First-principles data

1. La<sub>4</sub>SnBi<sub>2</sub> in I-42d, (110) surface, half a plane of La termination above Bi: r2SCAN+rVV10 specific surface energy 1.08 J/m²
2. Mn<sub>2</sub>FeS<sub>3</sub> in I-4m2, (105) surface: DFT (r2SCAN) (remark: may be polar) specific surface energy 0.83 J/m²